First-principles data

RhSi2O(PO4)3 (P321), at 600 K; r²SCAN; isotopically pure lattice thermal conductivity 1.8 W m⁻¹ K⁻¹; phonon thermal diffusivity 0.66 mm²/s; CV/V 2.63 MJ/(m³ K)